Computed values

CsTlTaSI5 [Imm2]; r²SCAN+rVV10+SOC; cell volume (18 atoms) 692.4 Å³
Al₃InGa₂As₂P₄ [C2]; r²SCAN; cell volume (Z = 2) 528.1 Å³